Simulation summary

C25H25BrO5 in P1, #1
functional: r2SCAN+rVV10
nearest-neighbour C–H distance: 1.08 Å
nearest-neighbour C–O distance: 1.21 Å
nearest-neighbour spacing d(C–C): 1.33 Å
nearest-neighbour C–Br distance: 1.90 Å

Sr8As3PBr4 in R-3m, #166
functional: r2SCAN+rVV10
nearest-neighbour Sr–P distance: 3.01 Å
nearest-neighbour Sr–As distance: 3.04 Å
nearest-neighbour Sr–Br distance: 3.33 Å

Sc5AuGa4 in P4/mmm
functional: r2SCAN meta-GGA
nearest-neighbour Sc–Ga distance: 2.89 Å
nearest-neighbour Sc–Au distance: 2.92 Å

KRu(SO4)2 in C2/m
functional: r2SCAN meta-GGA
nearest-neighbour S–O distance: 1.44 Å
nearest-neighbour Ru–O distance: 2.03 Å
nearest-neighbour K–O distance: 2.82 Å

CuHfLaAs3 in P21/m, #11
functional: r2SCAN meta-GGA
nearest-neighbour Cu–As distance: 2.43 Å
nearest-neighbour Hf–As distance: 2.70 Å
nearest-neighbour La–As distance: 3.03 Å

CeRb3F6 in Fm-3m, #225
functional: r2SCAN+U
nearest-neighbour Ce–F distance: 2.28 Å
nearest-neighbour Rb–F distance: 2.63 Å

MgCuSi2As4 in I-4
functional: r2SCAN meta-GGA
nearest-neighbour Si–As distance: 2.36 Å
nearest-neighbour Cu–As distance: 2.40 Å
nearest-neighbour Mg–As distance: 2.59 Å

NpTl3Sb2Te6 in C2/m, #12
functional: r2SCAN+rVV10
nearest-neighbour Sb–Te distance: 3.07 Å
nearest-neighbour Np–Te distance: 3.14 Å
nearest-neighbour Tl–Te distance: 3.38 Å

RuMnNb6 in I4/mmm, #139
functional: r2SCAN meta-GGA
nearest-neighbour Nb–Mn distance: 2.77 Å
nearest-neighbour Nb–Ru distance: 2.77 Å
nearest-neighbour spacing d(Nb–Nb): 2.79 Å

Ir9Ru2Ni in P4/mmm, #123
functional: r2SCAN meta-GGA
nearest-neighbour Ru–Ir distance: 2.65 Å
nearest-neighbour spacing d(Ir–Ir): 2.69 Å
nearest-neighbour Ni–Ir distance: 2.69 Å

Pd7Cu4Zn in P-3m1
functional: r2SCAN meta-GGA
nearest-neighbour spacing d(Cu–Cu): 2.48 Å
nearest-neighbour Pd–Zn distance: 2.49 Å
nearest-neighbour Pd–Cu distance: 2.54 Å

Mo3K2As3 in P-6m2, #187
functional: r2SCAN+rVV10
nearest-neighbour Mo–As distance: 2.63 Å
nearest-neighbour K–As distance: 3.26 Å

AlMnTa6 in Pm-3, #200
functional: r2SCAN meta-GGA
nearest-neighbour spacing d(Ta–Ta): 2.55 Å
nearest-neighbour Ta–Mn distance: 2.88 Å
nearest-neighbour Ta–Al distance: 2.89 Å

Fe2MnCl6 in Ibam, #72
functional: r2SCAN+U+rVV10
nearest-neighbour Fe–Cl distance: 2.33 Å
nearest-neighbour Mn–Cl distance: 2.37 Å

BiMgLa2 in P4/mmm, #123
functional: r2SCAN+rVV10
nearest-neighbour spacing d(La–La): 3.44 Å
nearest-neighbour La–Bi distance: 3.45 Å
nearest-neighbour La–Mg distance: 3.49 Å

Sc6ZnBi2 in P-62m
functional: r2SCAN meta-GGA
nearest-neighbour Sc–Zn distance: 2.76 Å
nearest-neighbour Sc–Bi distance: 3.02 Å

In4Ag5Ba2 in Fmmm, #69
functional: r2SCAN meta-GGA
nearest-neighbour Ag–In distance: 2.83 Å
nearest-neighbour Ba–In distance: 3.52 Å

Rh2Y3Si3 in Cmcm, #63
functional: r2SCAN meta-GGA
nearest-neighbour Rh–Si distance: 2.42 Å
nearest-neighbour Y–Si distance: 2.91 Å

FeLiRb2Cl6 in Fm-3m, #225
functional: r2SCAN+U
nearest-neighbour Fe–Cl distance: 2.40 Å
nearest-neighbour Li–Cl distance: 2.58 Å
nearest-neighbour Rb–Cl distance: 3.52 Å

SnIn2CaTe4 in P2/m, #10
functional: r2SCAN+rVV10
nearest-neighbour In–Te distance: 3.12 Å
nearest-neighbour Ca–Te distance: 3.15 Å
nearest-neighbour Sn–Te distance: 3.16 Å

Na6Au2Ga in R-3m
functional: r2SCAN meta-GGA
nearest-neighbour Au–Ga distance: 2.49 Å
nearest-neighbour Na–Au distance: 3.00 Å
nearest-neighbour Na–Ga distance: 3.15 Å

C10H10Cl2N6O2Zn in P21/m, #11
functional: r2SCAN+rVV10
nearest-neighbour N–H distance: 1.01 Å
nearest-neighbour C–H distance: 1.08 Å
nearest-neighbour C–O distance: 1.24 Å
nearest-neighbour C–N distance: 1.33 Å
nearest-neighbour Zn–N distance: 2.06 Å
nearest-neighbour Zn–Cl distance: 2.20 Å

Cu5Au2Si in I4/mmm
functional: r2SCAN meta-GGA
nearest-neighbour spacing d(Cu–Cu): 2.46 Å
nearest-neighbour Cu–Si distance: 2.46 Å
nearest-neighbour Cu–Au distance: 2.69 Å

SrMgCuGa2 in Imm2
functional: r2SCAN meta-GGA
nearest-neighbour Cu–Ga distance: 2.46 Å
nearest-neighbour Mg–Cu distance: 2.61 Å
nearest-neighbour Sr–Ga distance: 3.30 Å